{"formula": "LaNi5H7", "sg": "P63mc", "xc": "r²SCAN", "maximum ρλ over the transport axes [×10⁻¹⁶ Ω m²]": 34.9}